SCAN gives HgZnO$_2$ (R$\bar{3}$m) ((10$\bar{1}$0)-plane biaxial strain: -2.4%, cell clamped out of plane) (remark: doubtful) a reciprocal of the direction-averaged inverse hole effective mass of 1.204 m_0.

PBEsol predicts that ordered Mg0.25Zn0.75Se0.125S0.125Te0.75 (Cm) has a reciprocal of the direction-averaged inverse hole effective mass of 0.234 m_0.

rev-vdW-DF2 gives CsSn$_2$F$_5$ (I4/mmm) a reciprocal of the direction-averaged inverse hole effective mass of 0.847 m_0.

r²SCAN+D3(BJ) predicts that BaSb$_2$Nb$_2$O$_9$ (I4/mmm) has a reciprocal of the direction-averaged inverse hole effective mass of 1.454 m_0 and a median optical excitation energy of 6.077 eV.

r²SCAN gives CsRbMgCrH$_6$ (P3m1) a reciprocal of the direction-averaged inverse hole effective mass of 3.336 m_0, a Hill-averaged shear modulus G$_H$ of 12.08 GPa, a VRH Young's modulus of 30.26 GPa, a ΔH$_{mix}$ relative to Cs$_2$MgCrH$_6$ (P$\bar{3}$m1) and Rb$_2$MgCrH$_6$ (P$\bar{3}$m1) of 2.834 meV per atom, a Poisson's ratio ν$_H$ in the Hill approximation of 0.253 and an aggregate compressional wave velocity V$_P$ of 3.509 km/s.

LDA gives LaBiCu$_2$O$_4$ (P$\bar{3}$m1) a reciprocal of the direction-averaged inverse hole effective mass of 2.158 m_0.

PBEsol+U predicts that BaMgOPo (P6$_3$mc) has a reciprocal of the direction-averaged inverse hole effective mass of 0.364 m_0.

HSE06+D3(BJ) predicts that WMoSe$_2$S$_2$ (P1) has a reciprocal of the direction-averaged inverse hole effective mass of 0.659 m_0, a Hill-averaged shear modulus G$_H$ of 54.06 GPa, a VRH Young's modulus of 130.0 GPa, a maximum zone-centre phonon frequency ω$_{max}$ of the modelled cell of 457.0 1/cm, a ΔH$_{mix}$ relative to WMoSe$_4$ (Cm) and WMoS$_4$ (Cm) of -0.829 meV per atom and a Poisson's ratio ν$_H$ in the Hill approximation of 0.202.

HSE06 predicts that HgCoC$_4$N$_4$Se$_4$ (I$\bar{4}$) has a reciprocal of the direction-averaged inverse hole effective mass of 4.126 m_0 and a largest local magnetic moment (spin contribution) of 2.603 μ_B.

r²SCAN+D3(BJ) gives In$_6$Te$_5$S (Cm) a reciprocal of the direction-averaged inverse hole effective mass of 0.212 m_0, a maximum zone-centre phonon frequency ω$_{max}$ of the modelled cell of 263.4 1/cm and a ΔH$_{mix}$ relative to InTe (R$\bar{3}$m) and InS (R$\bar{3}$m) of 11.35 meV per atom.

HSE06 gives Cs$_2$GeCl$_5$Br (I4mm) (remark: doubtful) a reciprocal of the direction-averaged inverse hole effective mass of 1.719 m_0.

r²SCAN predicts that MgTl$_2$SiTeSe$_3$ (Cm) has a reciprocal of the direction-averaged inverse hole effective mass of 0.591 m_0 and a median optical excitation energy of 4.585 eV.

optPBE-vdW gives C2H6O6 (P21/c) (at 1.5 GPa) (remark: doubtful) a reciprocal of the direction-averaged inverse hole effective mass of 1.680 m_0.

HLE17 predicts that AgAl$_3$P$_2$Se$_2$ (P$\bar{4}$m2) (remark: doubtful) has a reciprocal of the direction-averaged inverse hole effective mass of 1.205 m_0.

PBEsol predicts that AgInSe2 (P42/m) (+1% uniaxial strain along [100], other dimensions held) (remark: doubtful) has a reciprocal of the direction-averaged inverse hole effective mass of 0.758 m_0.

r²SCAN predicts that Mg$_2$Zn$_4$S$_4$TeSe (Cm) has a reciprocal of the direction-averaged inverse hole effective mass of 0.346 m_0.